First-principles data

1. Ge$_3$C$_2$Si (P6$_3$/mmc): PBEsol unit-cell volume 151.6 Å³, number of formula units Z 2
2. BaSrSnPbO6 (F-43m): PBEsol conventional cell volume (40 atoms) 580.1 Å³
3. TiSi$_3$TaC$_5$ (P3m1): MACE-MPA-0 (machine-learned potential) volume of the unit cell 117.9 Å³, number of atoms in the cell 10
4. LiPtCu (Cmmm): PBE volume of the conventional unit cell 158.6 Å³, number of formula units Z 4
5. Y2TaB6 (P6/mmm): r²SCAN volume of the conventional unit cell 98.10 Å³, number of formula units Z 1
6. Sn(SeO3)2 (P21/c): r²SCAN volume of the conventional unit cell 270.7 Å³, number of formula units Z 2
7. Tl$_2$GeClBr$_3$ (Immm): r²SCAN cell volume (Z = 2) 463.4 Å³, volume per atom 33.10 Å³
8. Ti$_2$Ir$_3$Ga (P4/mmm): MACE-MPA-0 (machine-learned potential) volume of the unit cell 88.58 Å³, number of formula units Z 1
9. VFeP (F$\bar{4}$3m): PBEsol volume of the conventional unit cell 147.5 Å³, number of formula units Z 4
10. V$_3$NbMn$_2$ (P4/mmm): SevenNet-l3i5 (machine-learned potential) volume of the conventional unit cell (Z = 1) 79.64 Å³
11. ordered Ge$_{0.5}$Si$_{0.5}$O$_2$ (I$\bar{4}$m2): MACE-MPA-0 (machine-learned potential) cell volume (12 atoms) 117.8 Å³, volume per atom 9.814 Å³
12. MgLaScO4 (I4mm): r²SCAN unit-cell volume (14 atoms) 171.7 Å³, volume per atom 12.26 Å³
13. BeB$_4$ON$_4$ (R3m): HSEsol unit cell volume (hexagonal axes) 178.2 Å³, number of formula units Z 3, volume per atom 5.940 Å³
14. RuO2 (C2/m): r²SCAN cell volume V 199.9 Å³, number of formula units Z 6
15. PbCO$_3$ (R3m): r2SCAN+rVV10 unit cell volume (hexagonal axes, 15 atoms) 191.4 Å³, volume per atom 12.76 Å³
16. TaSi$_4$C$_5$ (P3m1): GFN1-xTB (tight binding) cell volume V 117.9 Å³, number of atoms in the cell 10